According to r²SCAN+rVV10 shifted to the HSE06 gap, triclinic H4 Mo1 N1 Ni1 Se4 (P1) has a calculated onset above band gap of 0.10 eV, an onset of direct absorption at 10 per μm of 1.45 eV, a direct absorption at 589 nm of 17 per μm and an efficiency of an ideal solar cell 0.5 μm thick by direct absorption of 30.1 %.

At the DFT-HSE06 level, orthorhombic Al1 Ga1 S1 Se2 (Pmm2) shows a formation energy of -0.87 eV/atom.

According to DFT-r2SCAN, monoclinic Ba2 In1 Pd2 (C2/c) has a formation energy of -0.66 eV/atom.

According to r²SCAN+rVV10, orthorhombic ordered MgTe0.75S0.25 (Pmn2_1) has an energy above hull of 28 meV/atom, a cohesive energy of 3.40 eV/atom, a density of 3.51 g/cm³ and a formation energy with spin-orbit coupling of -1.161 eV/atom.

According to DFT-r2SCAN, orthorhombic palladium selenite (Pnma) has a rms displacement at 298 K (Pd, a) of 0.082 Å, a rms displacement at 298 K (Pd, b) of 0.074 Å, a rms displacement at 298 K (Pd, c) of 0.088 Å, a rms displacement at 298 K (Se, a) of 0.077 Å, a rms displacement at 298 K (Se, b) of 0.080 Å and a rms displacement at 298 K (Se, c) of 0.096 Å.

According to r²SCAN+U, monoclinic Cr2 Li2 O7 Pa1 (Cm) has an electrons per atom (filled shells, Cr 3d) of 4.0, a band centre from the valence band top (filled shells, Cr 3d) of -3.27 eV, an electrons per atom (filled shells, Pa 6d) of 1.6, a band centre from the valence band top (filled shells, Pa 6d) of -4.45 eV, an electrons per atom (filled shells, Pa 5f) of 1.5 and a band centre from the valence band top (filled shells, Pa 5f) of -3.01 eV.

According to DFT-r2SCAN, monoclinic Ba2 Cu2 S5 U1 (C2/m) has a field gradient Vzz (Ba) of -5.59 ×10²¹ V/m², a field gradient's asymmetry (Ba) of 0.84, a quadrupole coupling size (Ba) of 31.9 MHz, a highest NQR line (Ba) of 17.7 MHz, a field gradient Vzz (Cu) of 2.20 ×10²¹ V/m² and a field gradient's asymmetry (Cu) of 0.51.

According to r²SCAN+rVV10 with HSE06 band edges, Al_i in monoclinic Al2 As3 K3 (P2_1/m) has a transition level above valence band (0/-1) of 1.59 eV.

At the DFT-PBEsol level, BaSrLa4Ca2O10 (I422) shows a lowest optical phonon at the zone centre (negative if imaginary) of -76.75 cm⁻¹, a mean electronic relative permittivity of 4.661, a long-wavelength refractive index (mean over directions) of 2.159 and a birefringence (extraordinary less ordinary index) of -0.028.

According to DFT-r2SCAN, rhombohedral Ba1 Na6 O6 Sn2 (R-3) has a density of 4.13 g/cm³, an energy above competing phases of 149 meV/atom and a cohesive energy of 3.71 eV/atom.

According to r²SCAN+rVV10 shifted to the HSE06 gap, orthorhombic Ga2 Ge1 Na2 Se6 (Fdd2) has a refractive index at 589 nm (along a) of 2.50, a refractive index at 589 nm (along b) of 2.49 and a refractive index at 589 nm (along c) of 2.47.

At the DFT-r2SCAN level, V_O⁰ in monoclinic dicalcium ruthenate (P2_1/c) (O-rich growth conditions) shows a formation energy of 3.83 eV.

According to DFT-r2SCAN, orthorhombic La1 Pd3 Y1 (Cmcm) has a mean interband ε2 from 800 to 2500 nm of 28.

According to rSCAN, tetragonal Al6 As1 P5 (P-4m2) (remark: doubtful: it includes the strain energy of another functional's geometry) has a formation energy of -0.74 eV/atom.

According to r²SCAN+rVV10, monoclinic CuH10C10P2O2I (C2) has a highest phonon frequency of 3554 cm-1, a highest longitudinal phonon frequency at gamma of 3554 cm-1, a mean phonon frequency of 1019 cm-1, a Debye temperature of the mean phonon frequency of 1955 K, a widest phonon gap of 1537 cm-1 and a zero point energy of 189.5 meV/atom.

At the r²SCAN+rVV10 level, the (10-10) surface of Nb4SiC3 (P63/mmc) shows a surface energy of 2.32 J/m2.